DFT results

Hf4 O11 Y2 (#8) by PBE -> theoretical band gap 4.33 eV
TlYSe2 (I4/mcm) by PET-OMAD-S (machine-learned potential) -> average volume per atom 27.6 Å³ per atom
Br4 Cd1 I2 In4 (#128) by r2SCAN+rVV10 -> theoretical direct gap Eg^dir 1.57 eV
Ca1 Ni3 (#166), double counting: fixed, kelvin: 600 by PBEsol+DMFT at 600 K with a fixed double counting -> minimum of the magnetic-ion character at the VBM and at the CBM (DMFT, 0 if gapless or if the gap is set by a wide band) 0.0 %
Bi4 Cl1 O4 P1 (#12), -1% biaxial strain in the (001) plane by PBE -> a-axis lattice constant 12.48 Å, lattice parameter b 3.846 Å, cell parameter along the c axis 8.198 Å, theoretical density 8.339 g/cm^3, average distance from each atom to its closest neighbor 2.398 Å, shortest Bi–X distance (X in the first shell) 2.215 Å
ordered Ga0.5Al0.5N (#156) by B3LYP -> theoretical band gap 4.26 eV
F4 Mn1 V1 (#65) by r2SCAN+rVV10 -> formation energy from the elements -2.98 eV per atom
potassium aurate (#63) by the RPA on formation and cohesion (on PBEsol's orbitals) -> RPA-calculated E_form -0.83 eV per atom, RPA cohesive energy 3.04 eV per atom
As2 Na2 S3 Se1 (#1) by r²SCAN -> formation energy from the elements -0.70 eV per atom
zinc selenide, +1% biaxial strain in the (111) plane by PET-OMat-S+D3(BJ) (machine-learned potential) -> lowest Γ-point phonon frequency excluding acoustic modes (imaginary reported as negative) 203.2 1/cm
K1 Mg4 Sb3 (#166) by r2SCAN+rVV10 -> average volume per atom 30.0 Å³ per atom
Ge2 Li1 Sr1 (#62) by r2SCAN+rVV10 -> ωp,max 3.74 eV, ratio of the largest to the intermediate principal plasma frequency 1.9
Cd4 O1 Zr2 (#164) by r²SCAN -> bulk modulus B0 83 GPa
Mn2 Na1 O4 (#12) by PBE -> average volume per atom 11.2 Å³ per atom
Al2 O6 W1 (#136) by PBE -> average volume per atom 9.9 Å³ per atom
Cd1 S3 Zn2 (#156) by PBEsol -> theoretical density 4.473 g/cm^3, average distance from each atom to its closest neighbor 2.348 Å, a-axis lattice constant 3.885 Å, cell parameter along the c axis 9.636 Å, avg. NN distance at the Cd site (4 neighbors) 2.484 Å
B6 Gd1 Zr2 (#191) by r²SCAN -> formation energy from the elements -0.90 eV per atom
NaNCO (R3m), -1% biaxial strain in the (0001) plane by r²SCAN -> me* 0.63 mₑ
Ge2 Hf3 Zn4 (#189) by r²SCAN -> theoretical density 10.51 g/cm^3, cohesive energy of the solid 4.00 eV per atom, N(EF) 0.57 per eV per atom
Fe1 Mn2 Se4 (#121), double counting: fixed, kelvin: 600 by PBEsol+DMFT at 600 K with a fixed double counting, paramagnetic -> theoretical paramagnetic-phase band gap from dynamical mean-field theory 0.0 eV, largest long-time local moment (z component, paramagnetic DMFT) 4.0 μ_B, maximum instantaneous local moment along a single axis (DMFT) 4.16 μ_B
Cl6 Fe1 Ir1 (#163) by r2SCAN+U+rVV10 -> largest local moment 4.03 μ_B, magnetization 0.00 T, energetic preference for ferromagnetism over the lowest-lying alternative ordering -4 meV per magnetic atom
AuCuIn (F-43m) by PET-MAD-S 1.6 (machine-learned potential) -> lowest Γ-point phonon frequency excluding acoustic modes (imaginary reported as negative) 105.6 1/cm
Li1 Mn1 S2 (#14) by r²SCAN -> formation energy from the elements -1.16 eV per atom
alpha-tin monoxide, ultrathin sheet, 3 layers by vdW-DF -> cleavage energy Ecl 0.29 J/m²